Calculated properties

CdK2O6Se2 (R-3m, rhombohedral), oxygen monovacancy (V_O), under the most favorable growth conditions for the defect by r²SCAN with HSE06 band edges → formation energy at the VBM for charge state +1 -0.80 eV, formation energy at the VBM for charge state 0 1.44 eV
AgAlSeTe (I212121, orthorhombic), tellurium monovacancy (V_Te), under the most favorable growth conditions for the defect by r²SCAN+rVV10 with HSE06 band edges (remark: further charges may be stable) → formation energy at the VBM for charge state +2 1.29 eV, formation energy at the VBM for charge state +1 2.45 eV, formation energy at the VBM for charge state 0 2.31 eV, formation energy at the VBM for charge state -1 3.73 eV, formation energy at the VBM for charge state -2 5.14 eV